Rb$_2$MnHgCl$_6$ (R-3), (11-20) facet, 10.9-Å-thick slab by HSE12s (remark: not the ground state) -> magnetic moment per atom 0.5 μ_B/atom
cubic perovskite LaCuO$_3$ by r2SCAN+U -> magnetic moment per atom 0.0 μ_B/atom